DFT results

At the r2SCAN+rVV10 level, SF6 in C2/m shows a B/G ratio of 1.77, a longitudinal sound velocity of 2.77 km/s, a transverse sound velocity of 1.57 km/s, an average sound speed v_avg of 1.75 km/s, a Debye temperature TD of 228 K and a minimal lattice thermal conductivity (k_min) of 0.63 W m-1 K-1.